Calculated properties

Zr2Te2IBr (Pmn21); r2SCAN+rVV10; total magnetic moment per formula unit: 0.00 Bohr magnetons
SrCoNi4 (#187); DFT (PBEsol) (remark: another spin order may be lower); net moment per formula unit: 3.41 μB
LiVS2 (#157); r2SCAN meta-GGA (remark: the magnetic order is undecided); total magnetization: 2.0 μB per formula unit
TlBaBiF6 (#174); HSEsol; net moment: 0.00 μB/formula unit
TaMn7Ni8As8 (#160); r2SCAN meta-GGA; magnetic moment per formula unit: 30.01 μB
La3FeRu2Co6 (C2/m); DFT (PBEsol) (remark: doubtful: it relaxed to a cell whose proportions differ from the given one's by over 8%; another spin order may be lower); magnetic moment: 7.67 μB per formula unit
Ta3W2AuSb (#139); r2SCAN meta-GGA; total magnetic moment: 0.00 μB per formula unit
CaTeO4 (#13); r2SCAN meta-GGA; total magnetization: 0.00 μB per formula unit